Computed values

crystal  space group  functional  longitudinal acoustic velocity (polycrystalline average) [km/s]  polycrystalline shear wave velocity [km/s]  Debye temperature from elastic wave velocities [K]
CaZnGe  F-43m  PET-MAD-S 1.6 (machine-learned potential)  4.430  2.309  276.1
Nb9Fe2Ru  C2/m  DFT (PBEsol)  5.860  2.921  388.6
NaLa2TlSe3S  Pm  DFT (PBEsol)  3.434  1.905  205.8
B4N3P  Pm  DFT (PBEsol)  13.82  8.859  1496
GeTe2  Pa-3  DFT (r2SCAN)  2.905  1.251  133.7